Simulation summary

Crystal	Space group	Method	Result
Sr$_{2}$Zn$_{3}$InSn$_{4}$	P-4m2, No. 115	r2SCAN meta-GGA	volume of the unit cell (Z = 1) 258.2 Å³; volume per atom 25.82 Å³
barium zincate	P3$_{1}$21, No. 152	r2SCAN meta-GGA	unit cell volume 201.5 Å³; number of formula units Z 3
WZ gallium arsenide	-	SevenNet-0 (machine-learned potential)	volume of the unit cell 95.22 Å³; number of formula units Z 2
In4GeS8	F-43m	r2SCAN meta-GGA	unit cell volume 1189 Å³; number of atoms in the cell 52; volume per atom 22.87 Å³
TiNbGe4	F222	DFT (PBE)	unit-cell volume 391.4 Å³; number of formula units Z 4; volume per atom 16.31 Å³
BaCo$_{2}$Ga$_{5}$	Immm, No. 71	r2SCAN+rVV10	conventional cell volume (16 atoms) 292.3 Å³
gold	Fm-3m, No. 225	PET-MAD-S 1.6 (machine-learned potential)	volume of the conventional unit cell (4 atoms) 71.29 Å³
Zn$_{4}$HfGeO$_{8}$	C2/m, No. 12	r2SCAN meta-GGA	volume of the unit cell 311.2 Å³; number of formula units Z 2